We ran r²SCAN on Zn7Cu4La3 in C2/m and found that its ΔEf is -0.3 eV per atom.